We ran r2SCAN + spin-orbit coupling on tetragonal VCoNi2 (I-4m2) and found that its V orbital magnetic moment (spin quantization axis along c) is -0.005 Bohr magnetons, its Co orbital magnetic moment (spin quantization axis along c) is 0.057 Bohr magnetons, its orbital moment per V atom (M ∥ a) is -0.008 Bohr magnetons and its orbital moment per Co atom (M ∥ a) is 0.050 Bohr magnetons.
We ran r2SCAN + spin-orbit coupling on hexagonal Co3Ge (P6_3/mmc) and found that its Co orbital magnetic moment (spin quantization axis along c) is 0.051 Bohr magnetons and its orbital moment per Co atom (M ∥ a) is 0.072 Bohr magnetons.
When tetragonal CrIr8 (I4/mmm) is calculated with r2SCAN + spin-orbit coupling, the Cr orbital magnetic moment (spin quantization axis along c) is 0.070 Bohr magnetons and the orbital moment per Cr atom (M ∥ a) is 0.089 Bohr magnetons.
When tetragonal Zr4FeSi (P4/mcc) is calculated with r2SCAN + spin-orbit coupling, the Zr orbital magnetic moment (spin quantization axis along c) is -0.005 Bohr magnetons, the Fe orbital magnetic moment (spin quantization axis along c) is 0.040 Bohr magnetons and the orbital moment per Fe atom (M ∥ a) is 0.037 Bohr magnetons.
When hexagonal Zr6CrSi2 (P-62m) is calculated with r2SCAN + spin-orbit coupling, the Cr orbital magnetic moment (spin quantization axis along c) is -0.030 Bohr magnetons and the orbital moment μL of Cr with magnetisation parallel to [210] is -0.034 Bohr magnetons.
We ran r2SCAN + spin-orbit coupling on CrN (P63/mmc) and found that its orbital moment μL of Cr with magnetisation parallel to [120] is -0.017 Bohr magnetons.
We ran r2SCAN + spin-orbit coupling on rhombohedral ScNb3Fe8 (R3m) and found that its Sc orbital magnetic moment (spin quantization axis along c) is -0.003 Bohr magnetons and its orbital moment per Sc atom (M ∥ a) is -0.002 Bohr magnetons.
When Th6Mn23-type Lu6Fe23 (Fm-3m) is calculated with r2SCAN + spin-orbit coupling, the orbital moment per Lu atom (M ∥ a) is -0.015 Bohr magnetons.
We ran r2SCAN + spin-orbit coupling on tetragonal Sc4MnRu3 (I4/mmm) and found that its orbital moment per Sc atom (M ∥ a) is -0.002 Bohr magnetons.
We ran r2SCAN + spin-orbit coupling on tetragonal LiMgVF6 (P4_2nm) and found that its V orbital magnetic moment (spin quantization axis along c) is -0.039 Bohr magnetons and its orbital moment per V atom (M ∥ a) is -0.032 Bohr magnetons.
When tetragonal WCoNi2 (I-4m2) is calculated with r2SCAN + spin-orbit coupling, the Co orbital magnetic moment (spin quantization axis along c) is 0.058 Bohr magnetons and the orbital moment per Co atom (M ∥ a) is 0.062 Bohr magnetons.
When CsCrGe2Br8 (P-3) is calculated with r2SCAN + spin-orbit coupling, the Cr orbital magnetic moment (spin quantization axis along c) is 0.009 Bohr magnetons and the orbital moment per Cr atom (M ∥ a) is 0.017 Bohr magnetons.